Simulation summary

1. GdBiO4 (C2/c), at 300 K: DFT-r2SCAN lattice contribution to the thermal conductivity along a within one grain of size 100 nm 3.9 W/m·K, phonon thermal conductivity in the b direction inside one 100 nm grain 2.4 W/m·K, lattice thermal conductivity κL of an individual 100 nm crystallite along the c axis 3.6 W/m·K
2. C4H4CdN10 (Pbcn), at 300 K: r2SCAN+rVV10 lattice contribution to the thermal conductivity along a within one grain of size 100 nm 1.4 W/m·K, lattice thermal conductivity κL of an individual 100 nm crystallite along the c axis 2.0 W/m·K
3. K2Mg(H2P2O7)2·2H2O (P-1), at 300 K: DFT-r2SCAN phonon thermal conductivity in the b direction inside one 100 nm grain 1.1 W/m·K
4. MnZrO₃ (No. 161), T/K = 300: r2SCAN+U lattice contribution to the thermal conductivity along a within one grain of size 100 nm 4.4 W/m·K, phonon thermal conductivity in the b direction inside one 100 nm grain 4.4 W/m·K, lattice thermal conductivity κL of an individual 100 nm crystallite along the c axis 4.8 W/m·K
5. Rb₂PdC₂ (No. 164), T/K = 300: DFT-r2SCAN lattice contribution to the thermal conductivity along a within one grain of size 100 nm 1.4 W/m·K, phonon thermal conductivity in the b direction inside one 100 nm grain 1.4 W/m·K
6. Sm₂ThS₅ (No. 62), T/K = 600: DFT-r2SCAN lattice contribution to the thermal conductivity along a within one grain of size 100 nm 0.82 W/m·K, phonon thermal conductivity in the b direction inside one 100 nm grain 1.0 W/m·K, lattice thermal conductivity κL of an individual 100 nm crystallite along the c axis 0.95 W/m·K
7. TlPt₂S₃ (No. 164), T/K = 600: DFT-r2SCAN lattice contribution to the thermal conductivity along a within one grain of size 100 nm 1.3 W/m·K, phonon thermal conductivity in the b direction inside one 100 nm grain 1.3 W/m·K, lattice thermal conductivity κL of an individual 100 nm crystallite along the c axis 0.15 W/m·K
8. LuTa₃O₉ (No. 62), T/K = 600: DFT-r2SCAN lattice contribution to the thermal conductivity along a within one grain of size 100 nm 2.1 W/m·K, phonon thermal conductivity in the b direction inside one 100 nm grain 3.0 W/m·K, lattice thermal conductivity κL of an individual 100 nm crystallite along the c axis 1.8 W/m·K
9. MoO3 (P63/m), at 600 K: DFT-r2SCAN lattice contribution to the thermal conductivity along a within one grain of size 100 nm 0.81 W/m·K, phonon thermal conductivity in the b direction inside one 100 nm grain 0.81 W/m·K, lattice thermal conductivity κL of an individual 100 nm crystallite along the c axis 4.0 W/m·K
10. Ga₂Se₃ (gallium(III) selenide) (No. 109), T/K = 300: r2SCAN+rVV10 lattice contribution to the thermal conductivity along a within one grain of size 100 nm 1.7 W/m·K, phonon thermal conductivity in the b direction inside one 100 nm grain 1.7 W/m·K, lattice thermal conductivity κL of an individual 100 nm crystallite along the c axis 1.1 W/m·K
11. Gd(SO₄)Cl (No. 14), T/K = 300: DFT-r2SCAN lattice contribution to the thermal conductivity along a within one grain of size 100 nm 0.91 W/m·K, lattice thermal conductivity κL of an individual 100 nm crystallite along the c axis 1.0 W/m·K
12. Y₂ZrO₅ (No. 62), T/K = 600: DFT-r2SCAN lattice contribution to the thermal conductivity along a within one grain of size 100 nm 2.6 W/m·K, phonon thermal conductivity in the b direction inside one 100 nm grain 3.6 W/m·K, lattice thermal conductivity κL of an individual 100 nm crystallite along the c axis 3.1 W/m·K
13. ordered ZrBr₁.₅Cl₁.₅ (No. 189), T/K = 300: r2SCAN+rVV10 lattice contribution to the thermal conductivity along a within one grain of size 100 nm 0.43 W/m·K, phonon thermal conductivity in the b direction inside one 100 nm grain 0.43 W/m·K, lattice thermal conductivity κL of an individual 100 nm crystallite along the c axis 4.5 W/m·K
14. SrGeWO₆ (No. 149), T/K = 600: DFT-r2SCAN lattice contribution to the thermal conductivity along a within one grain of size 100 nm 2.2 W/m·K, phonon thermal conductivity in the b direction inside one 100 nm grain 2.2 W/m·K, lattice thermal conductivity κL of an individual 100 nm crystallite along the c axis 1.4 W/m·K
15. Ca₂ZrTiGe₂O₁₀ (No. 2), T/K = 300: DFT-r2SCAN lattice contribution to the thermal conductivity along a within one grain of size 100 nm 2.6 W/m·K, phonon thermal conductivity in the b direction inside one 100 nm grain 2.9 W/m·K, lattice thermal conductivity κL of an individual 100 nm crystallite along the c axis 2.5 W/m·K
16. stannite Ag₂CdSnS₄, T/K = 300: r2SCAN+rVV10 lattice contribution to the thermal conductivity along a within one grain of size 100 nm 0.59 W/m·K, phonon thermal conductivity in the b direction inside one 100 nm grain 0.59 W/m·K, lattice thermal conductivity κL of an individual 100 nm crystallite along the c axis 0.36 W/m·K